{"formula": "Ni2CoGe", "sg": "F-43m", "xc": "WC", "DOS within ~0.2 eV of E_F [states/eV per atom]": 1.127, "⟨v_F⟩ [10⁵ m/s]": 1.978}
{"formula": "orthorhombic WSTe", "sg": "Aem2", "case": "cell parameters taken from HfSTe", "xc": "rev-vdW-DF2", "DOS within ~0.2 eV of E_F [states/eV per atom]": 0.433}